r2SCAN meta-GGA run on K3CePa2O9 in P-3m1 finished: formation energy = -3.09 eV per atom
HSE06 with spin–orbit coupling run on Na3RhN6O12 in R-3m, holes finished: Seebeck coefficient at 600 K (doping 1e+18 per cm³) = 786 μV/K, Seebeck coefficient at 600 K (doping 1e+19 per cm³) = 587 μV/K, Seebeck coefficient at 600 K (doping 1e+20 per cm³) = 389 μV/K, Seebeck coefficient at 600 K (doping 1e+21 per cm³) = 188 μV/K
r²SCAN+U run on Li4MnSi2O7 in Cc finished: nearest neighbours (Si–O) = 1.61 Å, nearest neighbours (Li–O) = 1.89 Å, nearest neighbours (Mn–O) = 2.03 Å
r²SCAN shifted to the HSE06 gap run on YHo3N4 in Pm-3m finished: direct absorption at 589 nm = 20 per μm, efficiency of an ideal solar cell 0.5 μm thick by direct absorption = 22.0 %
DD-RSH-CAM run on Th3P4-type Hf3N4, point defect Si_N finished: transition level above valence band (+3/+1) = 1.00 eV, transition level below conduction band (+3/+1) = 0.87 eV, transition level above valence band (+1/-1) = 1.34 eV, transition level below conduction band (+1/-1) = 0.53 eV
r2SCAN meta-GGA run on VCoNiZn in P4mm finished: field gradient Vzz (Zn) = -3.07 ×10²¹ V/m², field gradient's asymmetry (Zn) = 0.00, quadrupole coupling size (Zn) = 9.07 MHz, highest NQR line (Zn) = 2.72 MHz
r2SCAN meta-GGA run on Sr8Ag3Au2 in Cmmm finished: resistivity times mean free path along worst axis = 41.4 ×10⁻¹⁶ Ω m²
r2SCAN meta-GGA run on AlGa2AgBa in I-4m2 finished: absorption of a small sphere in water (400 to 700 nm) = 15 μm²/μm³, absorption of a small sphere in water (700 to 1350 nm) = 7.6 μm²/μm³
HSE06 with spin–orbit coupling run on Ti2TeSe6 in C2/m, electrons finished: Seebeck coefficient at 900 K (doping 1e+18 per cm³) = 42 μV/K, Seebeck coefficient at 900 K (doping 1e+19 per cm³) = -47 μV/K, Seebeck coefficient at 900 K (doping 1e+20 per cm³) = -311 μV/K, Seebeck coefficient at 900 K (doping 1e+21 per cm³) = -173 μV/K
r2SCAN meta-GGA run on CrCa2N3 in P-1, calculated at 300 K finished: median free path (heat carriers) = 24 nm, median speed (heat carriers) = 3.8 km/s, median lifetime (heat carriers) = 5.4 ps
r²SCAN+rVV10 run on GaCdAgTe3 in Cm finished: volume = 31.7 Å³ per atom
r²SCAN+rVV10 run on YbRb4I6 in R-3c finished: volume = 44.6 Å³ per atom